Computed values

r2SCAN predicts that BaSrIrH5 [P4/nmm] has a unit cell volume of 243.0 Å³ and a number of formula units Z of 2. PBE+D3(BJ) gives 1T-SnSe2 [P-3m1] a unit cell volume (3 atoms) of 76.77 Å³. rSCAN predicts that SnAuSb [No. 216] has a unit cell volume (Z = 4) of 314.7 Å³. PBEsol predicts that PbCdIrFe [No. 99] has a unit cell volume (Z = 1) of 68.63 Å³. r2SCAN gives AgLaSe2 [No. 113] a unit cell volume (Z = 2) of 223.9 Å³. r2SCAN gives Al8CoY2 [No. 123] a unit cell volume (Z = 1) of 195.8 Å³ and a volume per atom of 17.80 Å³. r2SCAN gives eta-carbide-type Fe3W3N a unit cell volume (112 atoms) of 1369 Å³. PET-OMat-S (machine-learned potential) predicts that Li2AgSb [F-43m] has a unit cell volume of 295.3 Å³ and a number of atoms in the cell of 16. r2SCAN predicts that Y5GeS4 [No. 87] has a unit cell volume (Z = 2) of 441.4 Å³ and a volume per atom of 22.07 Å³. PET-OMAD-S (machine-learned potential) predicts that Pb5S3Se2 [No. 166] has a unit cell volume (hexagonal axes) of 803.5 Å³ and a number of atoms in the cell of 30. r²SCAN+rVV10 gives MoO3 [No. 63] a unit cell volume of 196.3 Å³ and a number of atoms in the cell of 16. PET-OMat-S (machine-learned potential) predicts that CrCuO2 [No. 12] (remark: doubtful) has a unit cell volume (Z = 2) of 91.82 Å³ and a volume per atom of 11.48 Å³. HSE06+D3 gives GaNH6 [No. 147] a unit cell volume of 199.4 Å³ and a number of atoms in the cell of 16. r2SCAN predicts that Cr2Ba6O9 [No. 155] has a unit cell volume (hexagonal axes, Z = 3) of 1003 Å³ and a volume per atom of 19.67 Å³. r²SCAN+rVV10 predicts that C10H6CdN12 [No. 141] has a unit cell volume (Z = 4) of 1354 Å³. r2SCAN predicts that LaNiRuSi2 [I-4m2] has a unit cell volume (10 atoms) of 170.6 Å³. r2SCAN predicts that NiNb [No. 63] has a unit cell volume (Z = 4) of 114.0 Å³. HSE06+D3 gives InGa5Te3Se3 [Cm] a unit cell volume (Z = 2) of 694.8 Å³. HSE06 gives GaPt9Sc2 [No. 123] a unit cell volume (12 atoms) of 184.5 Å³. r2SCAN gives GaAl2PAs2 [Imm2] a unit cell volume (12 atoms) of 263.8 Å³ and a volume per atom of 21.98 Å³. PBEsol predicts that V4WC5 [No. 156] has a unit cell volume of 102.1 Å³ and a number of atoms in the cell of 10. PBE gives Al4Cu3 [No. 12] a unit cell volume of 212.9 Å³, a number of atoms in the cell of 14 and a volume per atom of 15.21 Å³. GFN1-xTB (tight binding) gives alpha-Ti [P63/mmc] a unit cell volume (2 atoms) of 36.52 Å³ and a volume per atom of 18.26 Å³. vdW-DF3-opt1 predicts that GaRuMg [No. 38] has a unit cell volume of 176.1 Å³ and a number of atoms in the cell of 12.